Within a dielectric-dependent hybrid+SOC, the β-AlGa0.75In0.25O3/β-Ga1.75Al0.25O3 interface (substrate: β-Ga1.75Al0.25O3(010)) (remark: this method failed a lab check: barrier for holes) is found to have a VBO (first layer − the second layer) of -0.128 eV.
Within a dielectric-dependent hybrid+SOC, Ba0.5Sr0.5Sn0.25Ti0.75O3/PbTiO3 on PbTiO3(001) is found to have a VBO (first layer − the second layer) of -1.078 eV, a calculated energy gap of the first layer of 3.632 eV and a calculated energy gap of the second layer of 2.467 eV.
the β-In0.5Al1.5O3/β-Ga1.75In0.25O3 interface (substrate: β-In0.5Al1.5O3(001)) was studied in a dielectric-dependent hybrid+SOC (remark: this method failed a lab check: barrier for holes), where its VBO (first layer − the second layer) equals -0.295 eV.
the β-Ga2O3/β-Ga1.25Al0.75O3 interface (substrate: β-Ga1.25Al0.75O3(001)) was studied in a dielectric-dependent hybrid+SOC (remark: this method failed a lab check: barrier for holes), where its VBO (first layer − the second layer) equals 0.039 eV.